{"compound": "PdPbF6", "space_group": "R-3", "method": "optB88-vdW", "calculated band-gap energy [eV]": 1.57}
{"compound": "Cd3Pt4Ga", "space_group": "I4/mmm", "method": "PET-OMAD-S (machine-learned potential)", "Voigt–Reuss–Hill shear modulus [GPa]": 49.67, "polycrystalline Young's modulus (Hill) [GPa]": 135.2, "c11 [GPa]": 207.1, "c12 [GPa]": 137.0, "c13 [GPa]": 140.8, "c33 [GPa]": 214.0}
{"compound": "AlN", "space_group": "P42/mnm", "system": "N_{i} center, under the most favorable growth conditions for the defect", "method": "r²SCAN with HSE06 band edges", "ΔE_f(q = +3) with the Fermi energy at the VBM [eV]": 3.86, "ΔE_f(q = +2) with the Fermi energy at the VBM [eV]": 3.14, "ΔE_f(q = +1) with the Fermi energy at the VBM [eV]": 3.51, "ΔE_f(q = 0) with the Fermi energy at the VBM [eV]": 5.18, "ΔE_f(q = -1) with the Fermi energy at the VBM [eV]": 7.48, "ΔE_f(q = -2) with the Fermi energy at the VBM [eV]": 12.89}
{"compound": "SrCaPt4", "space_group": "F-43m", "method": "r2SCAN meta-GGA", "electronic density of states N(E_F) with SO coupling [per eV per atom]": 0.70}